Calculated properties

Crystal	Symmetry	Case	Theory	Work function [eV]
Ti5O2	C2/c	(331) surface, ending in Ti5O2 over Ti5O2	r2SCAN	3.2
(011) Sr₃In₁₁ surface	#71	outermost layer In, subsurface In and Sr	r2SCAN	4.0